[r2SCAN+rVV10] Na3Ca2TaSe6 (space group C2/m): electron effective mass m* = 1.00 mₑ
[r2SCAN+rVV10] C6H6BBrO2 (space group P-1): electron effective mass m* = 4.90 mₑ
[r2SCAN] trigonal IrPdSrO₆ (space group #163): electron effective mass m* = 25.00 mₑ
[r2SCAN] AgPd2F6 (space group C2/m): electron effective mass m* = 1.20 mₑ
[r2SCAN+rVV10] C14H32N6 (space group P-1): electron effective mass m* = 1.70 mₑ
[WC] monoclinic ordered Mg₀.₅Zn₀.₂₅Cd₀.₂₅Se (space group #8): electron effective mass m* = 0.13 mₑ
[r2SCAN] monoclinic LaTlK₂O₄ (space group #10): electron effective mass m* = 0.39 mₑ
[r2SCAN+rVV10] rhombohedral PuCaBr₆ (space group #148): electron effective mass m* = 14.00 mₑ
[r2SCAN+rVV10] monoclinic Ac₂PmNa₃Te₆ (space group #12): electron effective mass m* = 0.47 mₑ
[HSE06] trigonal ordered Mg₀.₅Cd₀.₅S (space group #156), under biaxial strain of +2% in the (101̄0) plane, other dimensions fixed: electron effective mass m* = 0.22 mₑ
[r2SCAN] hexagonal BaH₆F₈ (space group #190): electron effective mass m* = 0.59 mₑ
[PBEsol+D3(BJ)] trigonal Al₂Ca₂S₅ (space group #164): electron effective mass m* = 0.29 mₑ
[r2SCAN] Ba5Si8O21 (space group C2/c): electron effective mass m* = 0.48 mₑ
[LAK] Rb2GeBr2I2 (space group I4/mmm), -1% biaxial strain in the (001) plane: electron effective mass m* = 0.20 mₑ
[r2SCAN+U] orthorhombic GaNiFrF₆ (space group #74): electron effective mass m* = 0.54 mₑ
[HSE06] rhombohedral Tl₂PbSe₂O₈ (space group #166): electron effective mass m* = 1.02 mₑ